{"compound": "Ca2Ni3IrGe4", "space_group": "P-4m2", "method": "r2SCAN meta-GGA", "conventional cell volume (10 atoms) [Å³]": 163.7}
{"compound": "CaZn2Cl6", "space_group": "C2/m", "method": "r²SCAN+rVV10", "conventional cell volume (18 atoms) [Å³]": 469.3}
{"compound": "LaTaO4", "space_group": "P2/c", "method": "r2SCAN meta-GGA", "volume of the unit cell [Å³]": 165.7, "number of atoms in the cell": 12}
{"compound": "B6P", "space_group": "R-3m", "method": "r2SCAN meta-GGA", "volume of the conventional unit cell (hexagonal axes, Z = 6) [Å³]": 366.0}
{"compound": "KZnAs", "space_group": "P-6m2", "method": "DFT (PBEsol)", "cell volume (3 atoms) [Å³]": 77.39}
{"compound": "TaRhPtCu", "space_group": "F-43m", "method": "r²SCAN+rVV10", "unit cell volume (Z = 4) [Å³]": 232.3, "volume per atom [Å³]": 14.52}
{"compound": "NaAgC2", "space_group": "P-6m2", "method": "HSE06 hybrid DFT", "volume of the conventional unit cell (Z = 1) [Å³]": 90.27}
{"compound": "Ti3Rh", "space_group": "Pm-3n", "method": "r2SCAN meta-GGA", "cell volume V (Z = 2) [Å³]": 125.1}
{"compound": "In3N2As", "space_group": "Imm2", "method": "SevenNet-l3i5 (machine-learned potential)", "volume of the conventional unit cell [Å³]": 236.0, "number of atoms in the cell": 12}
{"compound": "InBrF2", "space_group": "C2/m", "method": "r²SCAN+rVV10", "unit cell volume [Å³]": 330.2, "number of atoms in the cell": 16, "volume per atom [Å³]": 20.64}
{"compound": "Zr5Fe6Al", "space_group": "Immm", "method": "r2SCAN meta-GGA", "unit cell volume (24 atoms) [Å³]": 392.6, "volume per atom [Å³]": 16.36}
{"compound": "CdNb2O6", "space_group": "C2/m", "method": "DFT (PBEsol)", "conventional cell volume (18 atoms) [Å³]": 238.7, "volume per atom [Å³]": 13.26}
{"compound": "Fe3Pt", "space_group": "P63/mmc", "method": "r2SCAN meta-GGA", "volume of the conventional unit cell [Å³]": 106.0, "number of atoms in the cell": 8}
{"compound": "CsRb2K3TeS2Se3", "space_group": "P1", "method": "HSE06 hybrid DFT", "unit cell volume [Å³]": 465.8, "number of atoms in the cell": 12}
{"compound": "Cs2NaAgBr6", "space_group": "I4/m", "method": "r²SCAN+rVV10", "cell volume V [Å³]": 665.4, "number of atoms in the cell": 20}
{"compound": "Cu2Al2Si5Se10", "space_group": "C2", "method": "r²SCAN+rVV10", "volume of the unit cell (Z = 2) [Å³]": 927.2, "volume per atom [Å³]": 24.40}
{"compound": "Y2HfN3", "space_group": "C2/m", "method": "HSE06 hybrid DFT", "cell volume V (12 atoms) [Å³]": 159.8, "volume per atom [Å³]": 13.31}
{"compound": "YMn2Cm2O4NCl2", "space_group": "P-4m2", "method": "r2SCAN meta-GGA", "unit cell volume (12 atoms) [Å³]": 200.9}
{"compound": "Cs2CuInBr6", "space_group": "P4/mmm", "method": "HSEsol", "volume of the unit cell (Z = 1) [Å³]": 307.3, "volume per atom [Å³]": 30.73}
{"compound": "Ba2Co3IrCu2", "space_group": "Pm", "method": "r2SCAN meta-GGA", "unit cell volume [Å³]": 168.1, "number of atoms in the cell": 8}
{"compound": "CaBi12BeTe21", "space_group": "R3", "method": "vdW-DF-cx", "conventional cell volume (hexagonal axes, Z = 3) [Å³]": 3492}
{"compound": "Pd2GeSi", "space_group": "P21", "method": "PET-OMat-S (machine-learned potential)", "unit cell volume [Å³]": 124.1, "number of atoms in the cell": 8, "volume per atom [Å³]": 15.52}
{"compound": "vacancy-ordered double perovskite Cs2TeCl6", "space_group": "Fm-3m", "method": "PET-MAD-S 1.6 (machine-learned potential)", "unit cell volume [Å³]": 1173, "number of atoms in the cell": 36}
{"compound": "Ce3Ni2B2N3", "space_group": "I4/mmm", "method": "DFT (PBE)", "unit-cell volume [Å³]": 259.8, "number of atoms in the cell": 20, "volume per atom [Å³]": 12.99}